Simulation summary

- Ni2CaP2O8 (R-3, No. 148), neutral vacant O site (1-fold site), 52 atoms per supercell: r²SCAN net spin moment of the cell 0.000 μB, largest spin moment on one atom 1.701 μB
- ZrIn3Y3Te8 (R-3m, No. 166), Hf substitutional on Y, 1 of 6 replaced: r²SCAN+D3(BJ) (remark: doubtful) net spin moment of the cell 0.038 μB, largest spin moment on one atom 0.022 μB
- LuH2O2Cl (P21/m, No. 11), neutral vacant Lu site, 24 atoms per supercell: WC net spin moment of the cell 3 μB, largest spin moment on one atom 1.204 μB
- V2MgO5 (Cmcm, No. 63), Cd substitutional on vanadium, 25% Cd doping: DD-RSH-CAM net spin moment of the cell 1 μB, largest spin moment on one atom 0.813 μB
- scheelite-type YVO4 (I41/a), Ni substituting for V, 25% Ni: PBEsol+SOC (remark: doubtful: the run may have ended in a false, metastable or unconverged electronic or spin state) net spin moment of the cell 2.973 μB, largest spin moment on one atom 1.324 μB, largest orbital moment on one atom, in size 0.014 μB
- Cu3N (Pm-3m), Cr substituting for Cu, 1 in 24: r²SCAN+rVV10 (remark: doubtful: the moment doesn't fit the electron count, so bands are partly filled on this k-mesh) net spin moment of the cell 4.758 μB, largest spin moment on one atom 3.207 μB
- LiZn2GaO4 (I-42m), Ag substituting for Zn, 1 in 8: GGA-PBEsol net spin moment of the cell 1 μB, largest spin moment on one atom 0.307 μB
- SnGeO2 (P4/nmm), In substituting for Sn, 1 in 8: r²SCAN+rVV10 net spin moment of the cell 0.925 μB, largest spin moment on one atom 0.100 μB
- La3NbO7 (C2221), Sr substituting for La (6-fold site), 16.7% Sr: TASK net spin moment of the cell 0.999 μB, largest spin moment on one atom 0.175 μB
- ReSrO3 (C2/m, No. 12), Nb substitutional on Re, 1 of 6 replaced: rev-vdW-DF2+U net spin moment of the cell 1.998 μB, largest spin moment on one atom 1.035 μB
- TeAsI (C2/m, No. 12), neutral vacant As site, 36 atoms per supercell: HISS (remark: doubtful) net spin moment of the cell 1 μB
- Sr3SeF3 (R-3), O substituting for F, 1 in 12: r²SCAN+D3(BJ) net spin moment of the cell 1 μB, largest spin moment on one atom 0.021 μB
- WTiK2N4 (I-4, No. 82), neutral vacant K site (site 1 of 2), 40 atoms per supercell: HSE (remark: doubtful) net spin moment of the cell 0.500 μB, largest spin moment on one atom 0.036 μB
- K5AuBi2 (R-3m), neutral Au-on-Bi antisite, 32-atom cell: MS2 (remark: doubtful) net spin moment of the cell 0.041 μB
- Ga4BAs4Sb (R3m, No. 160), neutral vacant As site (site 1 of 4), 40 atoms per supercell: r²SCAN+D3(BJ) (remark: doubtful: the moment doesn't fit the electron count, so bands are partly filled on this k-mesh) net spin moment of the cell 0.629 μB, largest spin moment on one atom 0.062 μB
- 2H-GaP, Ca substitutional on Ga, 1 of 18 replaced: r²SCAN (remark: doubtful) net spin moment of the cell 0.500 μB, largest spin moment on one atom 0.058 μB
- Al7InN8 (Cm, No. 8), neutral vacant Al site (site 3 of 5), 32 atoms per supercell: r²SCAN+rVV10 net spin moment of the cell 3 μB, largest spin moment on one atom 0.614 μB
- InAl5As6 (C2), neutral As vacancy (next to 3 Al and 1 In), 48-atom cell: LDA (remark: doubtful) net spin moment of the cell 0.002 μB, largest spin moment on one atom 0.000 μB
- pseudowollastonite-type SrSiO3, Ni substitutional on Si (site 2 of 2), 1 of 6 replaced: GGA-PBEsol net spin moment of the cell 4 μB, largest spin moment on one atom 1.909 μB
- Ga8P3As5 (P2, No. 3), neutral native As interstitial, 32 atoms per supercell: LDA (remark: doubtful: the moment doesn't fit the electron count, so bands are partly filled on this k-mesh) net spin moment of the cell 0.647 μB, largest spin moment on one atom 0.091 μB
- In6N5As (P3m1, No. 156), neutral vacant In site (site 3 of 6), 36 atoms per supercell: MS0 (remark: doubtful: the moment doesn't fit the electron count, so bands are partly filled on this k-mesh) net spin moment of the cell 1.375 μB, largest spin moment on one atom 0.385 μB
- Sr2Bi2O5 (P21/m), Mg substituting for Bi (site 1 of 2), 1 in 8: GGA-PBEsol net spin moment of the cell 0.997 μB, largest spin moment on one atom 0.189 μB